Simulation summary

| crystal | symmetry | theory | DOS at E_F [per eV per atom] |
|---|---|---|---|
| tetragonal In5Mg2 | P4/mbm | r2SCAN | 0.41 |
| monoclinic Ru4Sr4O11 | Pm | r2SCAN | 0.34 |
| monoclinic In2RuY4 | C2/m | r2SCAN | 0.79 |
| tetragonal Ga3Ir4MgSr2 | P-4m2 | r2SCAN | 0.29 |
| cubic InNbRh2 | Fm-3m | r2SCAN | 0.92 |
| tetragonal Mo2ThSi2C | P4/mmm | r2SCAN | 0.41 |
| tetragonal SnRh2Zr2 | P4/mbm | r2SCAN | 0.45 |
| orthorhombic Zn10LaCa | Pmmm | r2SCAN | 0.33 |
| FeNi4Ir | Cmmm | r2SCAN | 0.57 |
| orthorhombic Pt6Pd5Ni | Immm | r2SCAN | 1.27 |
| cubic Ni4Sr3Ge4 | I-43m | r2SCAN | 0.39 |
| Zr2Rh | I4/mmm | r2SCAN | 0.73 |
| TiNbCAs | P63mc | r2SCAN | 0.21 |
| tetragonal Zn12Sm | I4/mmm | r2SCAN | 0.18 |
| Cr5Te4Se4 | C2/m | r2SCAN | 0.35 |
| monoclinic ordered La3AsTe1.5Se0.5 | C2/m | r2SCAN+rVV10 | 0.42 |
| DyCoC | P42/mmc | r2SCAN | 0.24 |
| tetragonal Pt3TiCa2Ge4 | P-4m2 | r2SCAN | 0.41 |
| orthorhombic ScTeSe | Cmcm | r2SCAN+rVV10 | 0.20 |
| orthorhombic Sn2Pd2Sc | Pmmn | r2SCAN | 0.33 |
| tetragonal PtCo2La5 | I4/mcm | r2SCAN | 0.79 |
| Ti5AuZn6 | Immm | r2SCAN | 0.39 |
| YAm4N5 | I4/m | r2SCAN | 0.81 |
| tetragonal ZnPtRuNb | I-4m2 | r2SCAN | 0.34 |
| orthorhombic IrNi5Zr2 | Pbam | r2SCAN | 0.50 |
| tetragonal BiAg2NaO4 | P4/nmm | r2SCAN | 0.24 |
| hexagonal Ti4C3Sb | P6_3/mmc | r2SCAN | 0.27 |
| orthorhombic Sn2Ga3Fe5 | Cmcm | r2SCAN | 0.49 |
| orthorhombic ZnNi2Ti2 | Immm | r2SCAN | 1.02 |
| rhombohedral Pa3CeK3Se8 | R-3m | r2SCAN+rVV10 | 0.47 |
| orthorhombic PdCa4Sr | Immm | r2SCAN | 0.80 |
| tetragonal Al5Ni2Mn | I4/mmm | r2SCAN | 0.23 |